Computed values

DFT (r2SCAN) predicts that Li2SrGeSe4 in I-42m, #121 has an E_above_hull of 0.0 meV per atom, a cohesive energy of 3.67 eV per atom and a density of 4.19 g cm⁻³. DFT (r2SCAN) gives Zr3RhPd2Zn3 in P-62m an interband contribution to ε_2 at 3 eV of 17 and an interband contribution to ε_2 at 5 eV of 8.2. r2SCAN+rVV10 gives ZnIn5O8 in F-43m, #216 a density of 6.83 g cm⁻³, an energy above the convex hull of competing phases of 68 meV per atom, a cohesive energy of 4.45 eV per atom and an electronic density of states at the Fermi level N(E_F) of 0.08 per eV per atom. DFT (r2SCAN) gives CaGaSbO5 in C2/c, #15 an optical dielectric constant of 3.49, an ionic permittivity of 8.44, a RI of 1.87, a Δn of 0.043, a R (below E_g) of 0.092 and a high-frequency polarizability α_∞ of 11.1 Å³ per formula unit. DFT-PBEsol gives Mg2BeHgS4 in R3m a heat of formation of -0.94 eV per atom. r2SCANh predicts that Cu5InSi2Se8 in P1 has a density of 5.36 g cm⁻³ and an energy above the convex hull of competing phases of 40 meV per atom. PET-OMAD-S (machine-learned potential) gives Nb3MoRu2 in Cmmm a wavenumber of the lowest-lying optical phonon at the Brillouin zone centre (negative if imaginary) of 123.8 cm-1. r2SCAN+rVV10 gives amorphous Zr36La26Si26Hf12 oxide (remark: a learned potential made the glass) a density of 5.48 g cm⁻³. DFT (r2SCAN) gives the PdCu3/AlN (000-1) interface an interfacial energy σ of 1.89 J m⁻². r2SCAN+U predicts that MgMn5Ti(PO4)6 in P1, #1 has an E_above_hull of 43 meV per atom and a density of 3.33 g cm⁻³. SCAN+rVV10 gives CSe2 in Pbcn a calculated E_g (direct) of 2.532 eV. r2SCAN+rVV10 predicts that YInBr6 in C2, #5 (temp. 300 K) has a phonon frequency at 50% of cumulative κ_lat (grain size 100 nm) of 27 cm-1 and a phonon frequency at 90% of cumulative κ_lat (grain size 100 nm) of 74 cm-1. rVV10 gives ordered BeTe0.25S0.75 in Pm, #6 a V/N of 18.2 Å3/atom. DFT (r2SCAN) predicts that LaPdGa2Si in Imm2, #44 has a rigidity modulus of 47.3 GPa, a Young's modulus of 123 GPa, a Poisson's ratio of 0.30, a density of 7.22 g cm⁻³ and a bulk modulus −V(∂P/∂V) of 102 GPa. DFT (r2SCAN) predicts that Ca2AuAl in P21/m, #11 has a spectral extent of optical hyperbolicity of 0.00 eV and an interband ε_2 averaged over 800–2500 nm of 33. DFT (r2SCAN) gives ordered Ta1.5Nb1.5Zn in R32, #155 (superlattice, 1/1 stacking) a near-Fermi-level density of states (DOS, window half-width ≈ 0.4 eV) of 1.179 states/eV per atom.